Simulation summary

| formula | space group | method | result |
|---|---|---|---|
| La<sub>6</sub>MnSb<sub>15</sub> | Imm2, No. 44 | r2SCAN+rVV10 | manganese electric field gradient (V<sub>zz</sub>) -2.07 ×10²¹ V/m²; Mn quadrupolar asymmetry parameter η<sub>Q</sub> 0.04; abs(C<sub>Q</sub>) for Mn 16.5 MHz; highest ν<sub>NQR</sub>(Mn) 4.94 MHz |
| PrFeGe<sub>3</sub> | I4mm, No. 107 | DFT-r2SCAN | iron electric field gradient (V<sub>zz</sub>) 0.43 ×10²¹ V/m²; Fe quadrupolar asymmetry parameter η<sub>Q</sub> 0.00 |
| KMn<sub>3</sub>FeO<sub>8</sub> | Cm, No. 8 | r2SCAN+U | potassium electric field gradient (V<sub>zz</sub>) 3.35 ×10²¹ V/m²; K quadrupolar asymmetry parameter η<sub>Q</sub> 0.31; abs(C<sub>Q</sub>) for K 4.89 MHz; highest ν<sub>NQR</sub>(K) 2.49 MHz; iron electric field gradient (V<sub>zz</sub>) 2.47 ×10²¹ V/m²; Fe quadrupolar asymmetry parameter η<sub>Q</sub> 0.07 |
| Y<sub>2</sub>Pt<sub>4</sub>Zn<sub>5</sub> | Fmmm, No. 69 | DFT-r2SCAN | yttrium electric field gradient (V<sub>zz</sub>) 15.7 ×10²¹ V/m²; Y quadrupolar asymmetry parameter η<sub>Q</sub> 0.25 |
| Mg<sub>3</sub>CdBr<sub>8</sub> | R-3m, No. 166 | r2SCAN+rVV10 | magnesium electric field gradient (V<sub>zz</sub>) 0.147 ×10²¹ V/m²; Mg quadrupolar asymmetry parameter η<sub>Q</sub> 0.82; abs(C<sub>Q</sub>) for Mg 0.709 MHz; highest ν<sub>NQR</sub>(Mg) 0.193 MHz; cadmium electric field gradient (V<sub>zz</sub>) 1.09 ×10²¹ V/m²; Cd quadrupolar asymmetry parameter η<sub>Q</sub> 0.00 |
| V<sub>4</sub>SnSiC<sub>2</sub> | P-6m2, No. 187 | DFT-r2SCAN | tin electric field gradient (V<sub>zz</sub>) -26.0 ×10²¹ V/m²; Sn quadrupolar asymmetry parameter η<sub>Q</sub> 0.00; silicon electric field gradient (V<sub>zz</sub>) -6.32 ×10²¹ V/m²; Si quadrupolar asymmetry parameter η<sub>Q</sub> 0.00; carbon electric field gradient (V<sub>zz</sub>) 0.08 ×10²¹ V/m²; C quadrupolar asymmetry parameter η<sub>Q</sub> 0.00 |
| TiV<sub>5</sub>Pd<sub>2</sub> | P-4m2, No. 115 | DFT-r2SCAN | titanium electric field gradient (V<sub>zz</sub>) 3.06 ×10²¹ V/m²; Ti quadrupolar asymmetry parameter η<sub>Q</sub> 0.01; abs(C<sub>Q</sub>) for Ti 18.2 MHz; highest ν<sub>NQR</sub>(Ti) 3.91 MHz; palladium electric field gradient (V<sub>zz</sub>) 0.95 ×10²¹ V/m²; Pd quadrupolar asymmetry parameter η<sub>Q</sub> 0.04 |
| Zr<sub>2</sub>IrAs | P2<sub>1</sub>/m, No. 11 | DFT-r2SCAN | arsenic electric field gradient (V<sub>zz</sub>) -3.08 ×10²¹ V/m²; As quadrupolar asymmetry parameter η<sub>Q</sub> 0.23; abs(C<sub>Q</sub>) for As 23.2 MHz; highest ν<sub>NQR</sub>(As) 11.7 MHz |